Simulation summary

r2SCAN gives Al<sub>4</sub>AuGa<sub>3</sub>Sr<sub>2</sub> in P-4m2, no. 115 an E above hull of 30 meV per atom, an E<sub>coh</sub> of 3.47 eV/atom, a DOS at the Fermi level of 0.25 per eV per atom, a band-structure Sommerfeld coefficient γ<sub>band</sub> of 6.0 mJ/(mol K²), a density ρ of 5.44 g cm⁻³ and a DFT+SOC formation energy of -0.484 eV/atom.
r²SCAN+U gives CaMnRuO6 in P312 an isochoric heat capacity C<sub>V</sub> at T = 50 K of 22.5 J/(mol K), an isochoric heat capacity C<sub>V</sub> at T = 100 K of 65.7 J/(mol K), an isochoric heat capacity C<sub>V</sub> at T = 200 K of 132.3 J/(mol K), an isochoric heat capacity C<sub>V</sub> at T = 298 K of 170.1 J/(mol K), an isochoric heat capacity C<sub>V</sub> at T = 600 K of 207.9 J/(mol K) and an isochoric heat capacity C<sub>V</sub> at T = 1000 K of 217.8 J/(mol K).
PBEsol+DMFT gives the (100) surface of NiPTa in Pnma, no. 62 (9.1 Å film) a γ of 4.398 mJ/(mol K²).
r²SCAN+U gives F<sub>11</sub>NpPu<sub>2</sub> in Ibam, no. 72 an E above hull of 49 meV per atom, a DOS at the Fermi level of 0.43 per eV per atom, a band-structure Sommerfeld coefficient γ<sub>band</sub> of 14.3 mJ/(mol K²), a density ρ of 6.36 g cm⁻³ and a density of states at the Fermi level with spin-orbit coupling of 0.48 per eV per atom.
r2SCAN predicts that CrRu<sub>5</sub>V<sub>6</sub> in Immm, no. 71 has an E above hull of 5 meV per atom, an E<sub>coh</sub> of 5.56 eV/atom, a DOS at the Fermi level of 0.86 per eV per atom, a band-structure Sommerfeld coefficient γ<sub>band</sub> of 24.4 mJ/(mol K²) and a density ρ of 9.00 g cm⁻³.
r2SCAN predicts that Pd<sub>3</sub>Sr<sub>3</sub>Zn<sub>8</sub> in Immm, no. 71 has an E above hull of 50 meV per atom, an E<sub>coh</sub> of 2.51 eV/atom, a DOS at the Fermi level of 0.40 per eV per atom, a band-structure Sommerfeld coefficient γ<sub>band</sub> of 13.2 mJ/(mol K²) and a density ρ of 6.60 g cm⁻³.
PET-OMAD-S (machine-learned potential) predicts that As<sub>2</sub>CaZn<sub>2</sub> in P-3m1, no. 164 has a S(298.15 K) of 179.70 J/(mol K).
r2SCAN gives Sr3Cu2RuO9 in P-3m1 an E above hull of 54 meV per atom, an E<sub>coh</sub> of 4.79 eV/atom, a DOS at the Fermi level of 0.41 per eV per atom, a band-structure Sommerfeld coefficient γ<sub>band</sub> of 14.5 mJ/(mol K²) and a density ρ of 6.02 g cm⁻³.
r2SCAN gives AuBi<sub>2</sub>Pt<sub>7</sub>Sb<sub>2</sub> in I4/mmm, no. 139 an E above hull of 48 meV per atom, an E<sub>coh</sub> of 4.62 eV/atom, a DOS at the Fermi level of 0.54 per eV per atom, a band-structure Sommerfeld coefficient γ<sub>band</sub> of 15.1 mJ/(mol K²), a density ρ of 14.59 g cm⁻³ and a DFT+SOC formation energy of -0.168 eV/atom.
PBEsol+DMFT gives RuZn<sub>7</sub> in Fm-3m, no. 225 (-2% uniaxial strain along [001]) a γ of 9.256 mJ/(mol K²).
r2SCAN gives Ca<sub>2</sub>Ga<sub>2</sub>Rh<sub>5</sub>Sb in P4/mbm, no. 127 an E above hull of 25 meV per atom, an E<sub>coh</sub> of 4.64 eV/atom, a DOS at the Fermi level of 0.37 per eV per atom, a band-structure Sommerfeld coefficient γ<sub>band</sub> of 8.7 mJ/(mol K²), a density ρ of 8.36 g cm⁻³ and a DFT+SOC formation energy of -0.675 eV/atom.
PBEsol+DMFT gives MgVN2 in P63/mmc (on the lattice of MgMoN2) a γ of 14.936 mJ/(mol K²).
PET-OMAD-S (machine-learned potential) gives Bi<sub>4</sub>CaMg<sub>5</sub> in P-3m1, no. 164 a lowest Γ-point phonon frequency excluding acoustic modes (imaginary reported as negative) of 35.29 cm⁻¹, a direction-averaged CLTE at 300 K of 21.17 ×10⁻⁶ K⁻¹, a mode-averaged Grüneisen parameter at T = 300 K of 1.741, a molar heat capacity at constant pressure and 300 K of 247.1 J/(mol K) and a S(298.15 K) of 422.0 J/(mol K).
r²SCAN, harmonic, at constant volume gives lonsdaleite Ge a r²SCAN-calculated harmonic lattice heat capacity C<sub>v</sub> at 298 K of 23.0 J/(mol K). When Ge (diamond, Fd-3m) is measured, the heat capacity is 23.4 J/(mol K) (298 K).
r²SCAN+rVV10 predicts that Cs2NaBi in P63/mmc has a phonon entropy S<sub>ph</sub>(50 K) of 61.6 J/(mol K), a phonon entropy S<sub>ph</sub>(100 K) of 118.8 J/(mol K), a phonon entropy S<sub>ph</sub>(200 K) of 184.4 J/(mol K), a phonon entropy S<sub>ph</sub>(298 K) of 223.6 J/(mol K), a phonon entropy S<sub>ph</sub>(600 K) of 293.2 J/(mol K) and a phonon entropy S<sub>ph</sub>(1000 K) of 344.0 J/(mol K).
PBEsol+DMFT gives Mg<sub>2</sub>Ni<sub>3</sub>Si Laves phase (-1% uniaxial strain along [0001]) a γ of 6.414 mJ/(mol K²).
PBEsol+DMFT predicts that Se<sub>2</sub>V in R3m, no. 160 (at 3 GPa) has a γ of 13.281 mJ/(mol K²).
r2SCAN gives Pd<sub>5</sub>SnTi<sub>6</sub> in Immm, no. 71 an E above hull of 36 meV per atom, an E<sub>coh</sub> of 4.84 eV/atom, a DOS at the Fermi level of 0.85 per eV per atom, a band-structure Sommerfeld coefficient γ<sub>band</sub> of 24.1 mJ/(mol K²), a density ρ of 8.09 g cm⁻³ and a DFT+SOC formation energy of -0.513 eV/atom.
a learned potential, quasi-harmonic to first order, at constant pressure, without any electrons' part, on a structure that the potential relaxed and DFT didn't predicts that FeB-type HfSi in Pnma has a heat capacity at constant pressure at 300 K by a learned potential of 44.6 J/(mol K).
PET-MAD, harmonic, at constant volume, on a structure that the potential relaxed and DFT didn't gives Lu2SnO4 in C2/c a lattice specific heat C<sub>v</sub> at 298 K (harmonic phonons, ML potential) of 144.2 J/(mol K).
r²SCAN+U+rVV10 predicts that Br<sub>3</sub>RbV in P6<sub>3</sub>cm, no. 185 has an isochoric heat capacity C<sub>V</sub> at T = 50 K of 64.0 J/(mol K), an isochoric heat capacity C<sub>V</sub> at T = 100 K of 97.5 J/(mol K), an isochoric heat capacity C<sub>V</sub> at T = 200 K of 116.0 J/(mol K), an isochoric heat capacity C<sub>V</sub> at T = 298 K of 120.5 J/(mol K), an isochoric heat capacity C<sub>V</sub> at T = 600 K of 123.5 J/(mol K) and an isochoric heat capacity C<sub>V</sub> at T = 1000 K of 124.5 J/(mol K).
PBEsol+DMFT predicts that the (100) surface of Nb<sub>2</sub>O<sub>3</sub> in C2/c, no. 15 (8.2 Å film) has a γ of 2.355 mJ/(mol K²).
r2SCAN gives ordered Ba<sub>0.2</sub>Ca<sub>0.8</sub> in Immm, no. 71 an E above hull of 23 meV per atom, a DOS at the Fermi level of 0.75 per eV per atom, a band-structure Sommerfeld coefficient γ<sub>band</sub> of 1.76 mJ/(mol K²) and a density ρ of 2.05 g cm⁻³.
PBEsol+DMFT gives O<sub>5</sub>PbRhSr<sub>2</sub> in Immm, no. 71 a γ of 11.358 mJ/(mol K²).
PBEsol+DMFT gives Mg3TiRh4 in P4/mmm a γ of 8.056 mJ/(mol K²).
a learned potential, harmonic, on a structure that the potential relaxed and DFT didn't gives Sc5HfN5 in C2/m (element: N) a MLIP ratio of the top to the bottom of the first phonon gap (1 if gapless) of 1.05, a zero-point energy from a machine-learned potential of 68.0 meV per atom, a vibrational entropy at 298 K from a machine-learning potential of 179 J/(mol K), a N phonon band center (MLIP) of 490 cm⁻¹ and a one-dimensional root-mean-square displacement of nitrogen at 298 K (MLIP) of 0.061 angstrom.
r2SCAN gives InRhRuSc in F-43m, no. 216 an E above hull of 24 meV per atom, an E<sub>coh</sub> of 5.17 eV/atom, a DOS at the Fermi level of 0.63 per eV per atom, a band-structure Sommerfeld coefficient γ<sub>band</sub> of 5.88 mJ/(mol K²) and a density ρ of 9.22 g cm⁻³.
r2SCAN predicts that wurtzite GaSb in P6<sub>3</sub>mc, no. 186 has a S(298.15 K) of 75.74 J/(mol K). As measured, GaSb (zincblende, F-43m) has a standard entropy of 75 J/(mol K) (298 K).
r²SCAN+U predicts that beta-LiO<sub>5</sub>PV has a phonon entropy S<sub>ph</sub>(50 K) of 4.0 J/(mol K), a phonon entropy S<sub>ph</sub>(100 K) of 22.4 J/(mol K), a phonon entropy S<sub>ph</sub>(200 K) of 72.0 J/(mol K), a phonon entropy S<sub>ph</sub>(298 K) of 119.2 J/(mol K), a phonon entropy S<sub>ph</sub>(600 K) of 227.2 J/(mol K) and a phonon entropy S<sub>ph</sub>(1000 K) of 320.8 J/(mol K).
r2SCAN predicts that Pt<sub>8</sub>SrY<sub>3</sub> in P3m1, no. 156 has an E above hull of 110 meV per atom, an E<sub>coh</sub> of 6.01 eV/atom, a DOS at the Fermi level of 0.57 per eV per atom, a band-structure Sommerfeld coefficient γ<sub>band</sub> of 16.1 mJ/(mol K²), a density ρ of 13.92 g cm⁻³ and a DFT+SOC formation energy of -1.020 eV/atom.
r2SCAN gives Mo<sub>2</sub>Ni<sub>8</sub>Pd in C2/m, no. 12 an E above hull of 87 meV per atom, an E<sub>coh</sub> of 4.74 eV/atom, a DOS at the Fermi level of 1.06 per eV per atom, a band-structure Sommerfeld coefficient γ<sub>band</sub> of 27.4 mJ/(mol K²) and a density ρ of 9.81 g cm⁻³.
PBEsol+DMFT predicts that CoIrRu<sub>4</sub> in P3m1, no. 156 (-1.6% uniaxial strain along [11-20]) has a γ of 23.676 mJ/(mol K²).